Computed values

At the r2SCAN level, Hf2AsP (R3m) shows a hull distance of 55 meV atom⁻¹, a cohesive energy of 6.04 eV/atom, a N(EF) of 0.11 per eV per atom, a Sommerfeld parameter γ from the bare DOS at EF of 1.08 mJ/(mol K²), a volumetric mass density of 10.25 g/cm³ and a DFT+SOC formation energy of -1.297 eV/atom. At the r2SCAN level, dhcp elemental gadolinium (Gd) (P63/mmc) shows a hull distance of 32 meV atom⁻¹, a cohesive energy of 3.99 eV/atom, a N(EF) of 0.64 per eV per atom, a Sommerfeld parameter γ from the bare DOS at EF of 1.51 mJ/(mol K²) and a volumetric mass density of 7.59 g/cm³. In the lab, Gd (hcp, P63/mmc) shows a density of 7.901 g/cm³. In the lab, Gd (hexagonal, P63/mmc) shows a cohesive energy of 402.3 kJ/mol (298 K, heat of sublimation). In the lab, Gd (α, P63/mmc) shows a Sommerfeld coefficient of 4.48 mJ/(mol K²). According to r2SCAN, Zr3Ru2Zn (P4/mmm) has a hull distance of 12 meV atom⁻¹, a cohesive energy of 5.76 eV/atom, a N(EF) of 0.23 per eV per atom, a Sommerfeld parameter γ from the bare DOS at EF of 3.18 mJ/(mol K²) and a volumetric mass density of 8.48 g/cm³. According to r2SCAN, MgPa4O10 (I4/m) has a hull distance of 0.0 meV atom⁻¹, a cohesive energy of 7.46 eV/atom, a N(EF) of 0.40 per eV per atom, a Sommerfeld parameter γ from the bare DOS at EF of 14.2 mJ/(mol K²), a volumetric mass density of 9.53 g/cm³ and a DFT+SOC formation energy of -3.772 eV/atom. According to r2SCAN, La2Pt4BiSb3 (P-4m2) has a hull distance of 50 meV atom⁻¹, a cohesive energy of 4.96 eV/atom, a N(EF) of 0.35 per eV per atom, a Sommerfeld parameter γ from the bare DOS at EF of 8.2 mJ/(mol K²), a volumetric mass density of 11.52 g/cm³ and a DFT+SOC formation energy of -0.869 eV/atom. At the r2SCAN level, LaMgPd2Ge2 (P-3m1) shows a hull distance of 13 meV atom⁻¹, a cohesive energy of 4.42 eV/atom, a N(EF) of 0.50 per eV per atom, a Sommerfeld parameter γ from the bare DOS at EF of 7.02 mJ/(mol K²) and a volumetric mass density of 7.40 g/cm³. According to r2SCAN, Y2MgZn16 (R3m) has a hull distance of 3 meV atom⁻¹, a cohesive energy of 2.04 eV/atom, a N(EF) of 0.22 per eV per atom, a Sommerfeld parameter γ from the bare DOS at EF of 9.9 mJ/(mol K²) and a volumetric mass density of 6.93 g/cm³. According to r2SCAN, ScZr2Ti (Pmmn) has a hull distance of 100 meV atom⁻¹, a cohesive energy of 4.93 eV/atom, a N(EF) of 1.09 per eV per atom, a Sommerfeld parameter γ from the bare DOS at EF of 10.28 mJ/(mol K²) and a volumetric mass density of 5.17 g/cm³. According to r2SCAN, MnNiPd3 (Cmcm) has a hull distance of 47 meV atom⁻¹, a cohesive energy of 4.28 eV/atom, a N(EF) of 0.58 per eV per atom, a Sommerfeld parameter γ from the bare DOS at EF of 6.90 mJ/(mol K²) and a volumetric mass density of 10.26 g/cm³. At the r2SCAN+rVV10 level, Sr8ZnBi5 (I-4) shows a hull distance of 76 meV atom⁻¹, a cohesive energy of 3.10 eV/atom, a N(EF) of 0.14 per eV per atom, a Sommerfeld parameter γ from the bare DOS at EF of 4.5 mJ/(mol K²), a volumetric mass density of 5.83 g/cm³ and a DFT+SOC formation energy of -0.948 eV/atom. According to r2SCAN, Y3GaO (Cmcm) has a hull distance of 36 meV atom⁻¹, a cohesive energy of 5.19 eV/atom, a N(EF) of 0.50 per eV per atom, a Sommerfeld parameter γ from the bare DOS at EF of 5.90 mJ/(mol K²) and a volumetric mass density of 5.55 g/cm³. At the r2SCAN level, Sc3Mg3In2 (Pm) shows a hull distance of 25 meV atom⁻¹, a cohesive energy of 3.06 eV/atom, a N(EF) of 0.61 per eV per atom, a Sommerfeld parameter γ from the bare DOS at EF of 11.52 mJ/(mol K²) and a volumetric mass density of 4.08 g/cm³. According to r2SCAN, CaPtCd2 (Pnma) has a hull distance of 7 meV atom⁻¹, a cohesive energy of 3.10 eV/atom, a N(EF) of 0.46 per eV per atom, a Sommerfeld parameter γ from the bare DOS at EF of 4.32 mJ/(mol K²), a volumetric mass density of 8.53 g/cm³ and a DFT+SOC formation energy of -0.600 eV/atom. According to r2SCAN, NbV5Mn6 (Cmmm) has a hull distance of 35 meV atom⁻¹, a cohesive energy of 4.25 eV/atom, a N(EF) of 0.61 per eV per atom, a Sommerfeld parameter γ from the bare DOS at EF of 17.2 mJ/(mol K²) and a volumetric mass density of 6.88 g/cm³. At the r2SCAN level, Sr2Ni4Sb3As (P-4m2) shows a hull distance of 32 meV atom⁻¹, a cohesive energy of 3.86 eV/atom, a N(EF) of 0.58 per eV per atom, a Sommerfeld parameter γ from the bare DOS at EF of 13.6 mJ/(mol K²), a volumetric mass density of 7.11 g/cm³ and a DFT+SOC formation energy of -0.592 eV/atom. According to r2SCAN, Sc2ZrAs (Cmcm) has a hull distance of 102 meV atom⁻¹, a cohesive energy of 4.89 eV/atom, a N(EF) of 0.99 per eV per atom, a Sommerfeld parameter γ from the bare DOS at EF of 9.36 mJ/(mol K²) and a volumetric mass density of 5.06 g/cm³. According to r2SCAN, PdAgAuBi (F-43m) has a hull distance of 122 meV atom⁻¹, a cohesive energy of 3.24 eV/atom, a N(EF) of 0.20 per eV per atom, a Sommerfeld parameter γ from the bare DOS at EF of 1.92 mJ/(mol K²), a volumetric mass density of 13.29 g/cm³ and a DFT+SOC formation energy of -0.006 eV/atom. According to r2SCAN, Fe7Ni (Im-3m) has a hull distance of 2 meV atom⁻¹, a cohesive energy of 4.71 eV/atom, a N(EF) of 0.30 per eV per atom, a Sommerfeld parameter γ from the bare DOS at EF of 5.60 mJ/(mol K²) and a volumetric mass density of 8.04 g/cm³. At the r2SCAN level, Pd9Si2Sb (P4/mmm) shows a hull distance of 176 meV atom⁻¹, a cohesive energy of 4.44 eV/atom, a N(EF) of 0.31 per eV per atom, a Sommerfeld parameter γ from the bare DOS at EF of 8.8 mJ/(mol K²), a volumetric mass density of 10.57 g/cm³ and a DFT+SOC formation energy of -0.368 eV/atom. According to r2SCAN, La2Co2Ni15 (R-3m) has a hull distance of 39 meV atom⁻¹, a cohesive energy of 4.70 eV/atom, a N(EF) of 0.92 per eV per atom, a Sommerfeld parameter γ from the bare DOS at EF of 41.0 mJ/(mol K²) and a volumetric mass density of 8.71 g/cm³. At the r2SCAN+U level, Sr4Nb3VO12 (Im-3m) shows a hull distance of 0.0 meV atom⁻¹, a N(EF) of 0.14 per eV per atom, a Sommerfeld parameter γ from the bare DOS at EF of 6.4 mJ/(mol K²) and a volumetric mass density of 5.60 g/cm³. At the r2SCAN level, RhPtZn6 (Pmm2) shows a hull distance of 24 meV atom⁻¹, a cohesive energy of 2.88 eV/atom, a N(EF) of 0.30 per eV per atom, a Sommerfeld parameter γ from the bare DOS at EF of 5.60 mJ/(mol K²), a volumetric mass density of 10.41 g/cm³ and a DFT+SOC formation energy of -0.380 eV/atom. At the r2SCAN level, ZrFe2GeC (Cmcm) shows a hull distance of 131 meV atom⁻¹, a cohesive energy of 5.61 eV/atom, a N(EF) of 0.30 per eV per atom, a Sommerfeld parameter γ from the bare DOS at EF of 3.50 mJ/(mol K²) and a volumetric mass density of 7.26 g/cm³. According to r2SCAN, Y2Cu5Ga3 (Ibam) has a hull distance of 46 meV atom⁻¹, a cohesive energy of 4.01 eV/atom, a N(EF) of 0.49 per eV per atom, a Sommerfeld parameter γ from the bare DOS at EF of 11.6 mJ/(mol K²) and a volumetric mass density of 7.07 g/cm³.